With r2SCAN, we obtain for TaW2Mo5 (P4/mmm) an E_form of -0.08 eV/atom.

Calculations on n-type conduction in trigonal WAlYO6 (P-31c) with r2SCAN + spin-orbit coupling yield a maximum S²σ/τ at 300 K of 6.2 ×10¹⁰ W/(m K² s), a maximum S²σ/τ at 600 K of 14 ×10¹⁰ W/(m K² s) and a maximum S²σ/τ at 900 K of 17 ×10¹⁰ W/(m K² s).

Calculations on tetragonal HgLiRbTe2 (I-4m2) with PBEsol (remark: doubtful) yield a static εr of 15.2.

With r2SCAN, we obtain for monoclinic Ag3PdCa2 (Cm) an ωp of 4.57 eV, a r.m.s. Fermi speed of 7.22 ×10⁵ m/s, a bulk resistivity × electron mean free path of 18.0 ×10⁻¹⁶ Ω m², a minimum plasma energy ħω_p of 4.06 eV, a plasma frequency along the direction where it is highest of 4.87 eV and a ρλ product along the best axis of 15.6 ×10⁻¹⁶ Ω m².

Calculations on the Ta–Ga2AsSb(110) interface with r2SCAN yield a γ_int of 0.727 J/m^2.

Calculations on orthorhombic dibarium silicide (Pnma) with r2SCAN + spin-orbit coupling (remark: The undoped crystal's own electrons and holes change the coefficient by 10 μV/K or more up to 10¹⁸ per cm³ at 300 K, up to 10¹⁹ at 600 K and up to 10²⁰ at 900 K, and the second set's often at heavier doping and lower temperature too. Those values, of which some even have their sign reversed, hang on the gap, and on giving electrons and holes the same relaxation time. r2SCAN usually makes a gap too narrow. HSE06 gives these bands a gap of 0.32 eV) yield a c-axis electrical conductivity per relaxation time σ/τ of the undoped material at 300 K of 0.023 ×10¹⁸ per Ω m s, a c-axis electrical conductivity per relaxation time σ/τ of the undoped material at 600 K of 0.35 ×10¹⁸ per Ω m s and a c-axis electrical conductivity per relaxation time σ/τ of the undoped material at 900 K of 1.3 ×10¹⁸ per Ω m s.

Calculations on rhombohedral PuAc3Cs3S8 (R-3m) with r2SCAN+rVV10 shifted to the HSE06 gap yield a calculated absorption edge offset above Eg of 0.20 eV, a direct absorption edge (α = 10 μm⁻¹) of 4.05 eV, a direct-transition absorption coefficient α(589 nm) of 0.083 per μm and an ideal solar cell efficiency for a 0.5 μm thick absorber with direct absorption only of 15.2 %.

With HSE06 + spin-orbit coupling, we obtain for hexagonal In2Ca (P63/mmc) a σaa/τ at zero doping and T = 300 K of 110 ×10¹⁸ per Ω m s, a σaa/τ at zero doping and T = 600 K of 120 ×10¹⁸ per Ω m s, a σaa/τ at zero doping and T = 900 K of 120 ×10¹⁸ per Ω m s, a c-axis electrical conductivity per relaxation time σ/τ of the undoped material at 300 K of 53 ×10¹⁸ per Ω m s, a c-axis electrical conductivity per relaxation time σ/τ of the undoped material at 600 K of 55 ×10¹⁸ per Ω m s and a c-axis electrical conductivity per relaxation time σ/τ of the undoped material at 900 K of 58 ×10¹⁸ per Ω m s.

Calculations on C on O's site in BaTi5O11 (P21/c) (site 4e at 0.21 0.57 0.67, in the growth that favours it most) with r2SCAN with HSE06 band edges (remark: further charges may be stable) yield a ΔEf(q = +4) with the Fermi energy at the VBM of -8.90 eV, a ΔEf(q = +2) with the Fermi energy at the VBM of -2.00 eV, a ΔEf(q = +1) with the Fermi energy at the VBM of 1.21 eV, a ΔEf(q = 0) with the Fermi energy at the VBM of 4.43 eV, a ΔEf(q = -1) with the Fermi energy at the VBM of 7.70 eV and a ΔEf(q = -2) with the Fermi energy at the VBM of 10.91 eV.

With MACE-MPA-0 (machine-learned potential), we obtain for La3Pt4Ge2 (C2/m) a polycrystalline shear modulus in the Voigt-Reuss-Hill approximation of 19.07 GPa, a VRH Young's modulus of 53.00 GPa, a polycrystalline Poisson's ratio ν (Hill average) of 0.390, a longitudinal sound velocity vl (polycrystalline) of 3.125 km/s, a speed of sound (shear waves, polycrystal) of 1.328 km/s and a θD from the mean sound velocity of 157.4 K.

Calculations on monoclinic SnCdCu2Se3S (Cm) with r2SCAN yield an energy above hull (E_hull) of 13 meV atom⁻¹, an energy of cohesion of 3.30 eV/atom, a density of 5.50 g/cm^3 and a formation energy per atom including spin-orbit coupling of -0.466 eV/atom.

Calculations on Sc3MgC (P63/mmc) with r2SCAN yield a net magnetization of 0.21 μB/atom.

With r2SCAN+rVV10, we obtain for P-3m1 Sc2C(10-10) on I-43d Bi4Ge3O12(110) a shortest film–substrate distance of 1.97 angstrom and an interface dipole barrier of -1.45 eV.

Calculations on ErNiGe (Pnma) with r2SCAN yield a maximum ρλ over the transport axes of 22.8 ×10⁻¹⁶ Ω m².

Calculations on orthorhombic GaLiNa2Br4 (Imma) with r2SCAN+rVV10 shifted to the HSE06 gap yield a direct absorption edge (α = 1 μm⁻¹) of 3.93 eV, a calculated absorption edge offset above Eg of 0.11 eV, a direct absorption edge (α = 10 μm⁻¹) of 4.46 eV, a direct-transition absorption coefficient α(589 nm) of 0.00 per μm and an ideal solar cell efficiency for a 0.5 μm thick absorber with direct absorption only of 0.1 %.

With HSE06, we obtain for MgIn2S4 (Imma) (remark: in the model cell's axes, which needn't be the real crystal's) a c11 of 129 GPa, a c12 of 37.9 GPa, a c13 of 64.2 GPa, a c33 of 98.0 GPa, a c44 of 42.0 GPa and a c66 of 16.8 GPa.